Computed values

crystal	symmetry	functional	remark	result
CsYHgBr6	P312	LDA	doubtful: it relaxed to a cell whose proportions differ from the given one's by over 8%	conventional cell volume 325.3 Å³; number of formula units Z 1; volume per atom 36.14 Å³
AgNaAl2Te4	I-4	SG4	-	conventional cell volume (16 atoms) 506.3 Å³; volume per atom 31.64 Å³
cubic Hf3N4	-	r²SCAN	-	conventional cell volume (28 atoms) 301.8 Å³
YbAs2O4Cl	P21/c	r²SCAN	-	conventional cell volume 233.6 Å³; number of atoms in the cell 16
FePdSe4	P21/c	PET-OMat-S (machine-learned potential)	-	conventional cell volume 218.4 Å³; number of atoms in the cell 12
Na2PdH4	I4/mmm	RPBE	-	conventional cell volume (Z = 2) 198.5 Å³
LiIn3	Pm-3m	r²SCAN	-	conventional cell volume 91.42 Å³; number of atoms in the cell 4; volume per atom 22.85 Å³
ScGaN2	P4/mmm	PBE	-	conventional cell volume 43.09 Å³; number of formula units Z 1
AlB3N4	R3m	PET-MAD-S 1.6 (machine-learned potential)	-	conventional cell volume (hexagonal axes, 24 atoms) 167.8 Å³
CdI2-type NiTe2	-	LDA	-	conventional cell volume (Z = 1) 63.23 Å³
ordered Cs0.5Rb1.5TlAgTe2	Pm	PBEsol	-	conventional cell volume (12 atoms) 448.3 Å³
CoAgAl6	R-3	PET-OMat-S (machine-learned potential)	-	conventional cell volume (hexagonal axes, 24 atoms) 453.9 Å³
Rh6NiPt	Cmmm	r2SCAN+rVV10	-	conventional cell volume (16 atoms) 215.9 Å³
stishovite (SiO2)	-	rSCAN	-	conventional cell volume 46.58 Å³; number of formula units Z 2
AlInGaAsP2	C2221	LDA	-	conventional cell volume 533.3 Å³; number of atoms in the cell 24; volume per atom 22.22 Å³
Nb2C	P-3m1	PET-OMat-S (machine-learned potential)	-	conventional cell volume 42.91 Å³; number of atoms in the cell 3
TiV4Si3	I4/mcm	PBEsol	-	conventional cell volume 419.5 Å³; number of atoms in the cell 32
Li2Y3Al9	Immm	PBE	-	conventional cell volume 540.7 Å³; number of atoms in the cell 28
Ti4Nb2SnB10S2	P-3m1	r²SCAN	-	conventional cell volume (Z = 2) 424.1 Å³
LiLa2NbO6	P21/c	PBE	-	conventional cell volume (20 atoms) 264.2 Å³
W3VSi8	P2/m	r²SCAN	-	conventional cell volume (12 atoms) 158.7 Å³
HfFe2AlSb	P4mm	PBE	-	conventional cell volume (Z = 1) 85.10 Å³; volume per atom 17.02 Å³
ordered Mg0.25Cd0.25Zn0.5O	I-4m2	LDA	-	conventional cell volume 163.0 Å³; number of atoms in the cell 16
LaPd4Ga	Cmmm	r²SCAN	-	conventional cell volume (12 atoms) 217.8 Å³; volume per atom 18.15 Å³
Ag	P4132	r2SCAN+rVV10	-	conventional cell volume (20 atoms) 348.4 Å³; volume per atom 17.42 Å³
In2Bi2Te5	P-3m1	SCAN+rVV10	-	conventional cell volume 286.8 Å³; number of atoms in the cell 9
H2CdO2	P-3m1	LDA	-	conventional cell volume 46.07 Å³; number of formula units Z 1
Li2CdSb	Fm-3m	r²SCAN	-	conventional cell volume (Z = 4) 309.8 Å³
Ba2SrS3	P-3m1	PBEsol	-	conventional cell volume 179.9 Å³; number of atoms in the cell 6
zinc blende AlN	-	PET-OMat-S+D3(BJ) (machine-learned potential)	-	conventional cell volume (8 atoms) 83.50 Å³
Ti2CuPdAl2	C2/m	SevenNet-0 (machine-learned potential)	-	conventional cell volume (12 atoms) 184.8 Å³
NbCoGe	Pnma	r²SCAN	-	conventional cell volume 167.0 Å³; number of atoms in the cell 12